Computed values

formula	symmetry	functional	result
C2LuNi	Amm2, #38	r2SCAN	energy above hull 0.0 meV/atom; cohesive energy 6.47 eV/atom; states at Fermi level 0.22 per eV per atom; unenhanced Sommerfeld coefficient 2.12 mJ/(mol K²); density 9.37 g/cm³
AgBi2	C2/m	r2SCAN+rVV10	energy above hull 132 meV/atom; cohesive energy 2.62 eV/atom; states at Fermi level 0.41 per eV per atom; unenhanced Sommerfeld coefficient 2.88 mJ/(mol K²); density 10.71 g/cm³; formation energy with spin-orbit coupling 0.139 eV/atom